Simulation summary

1. V4MnMgO12 (space group C2): r²SCAN+U bulk modulus 57 GPa
2. Sn2Co2Ca2C (space group C2/m): r2SCAN bulk modulus 72 GPa
3. MoBe2O4 (space group Pnma): r2SCAN bulk modulus 101 GPa
4. HfIrGa2 (space group Cmcm): r2SCAN bulk modulus 167 GPa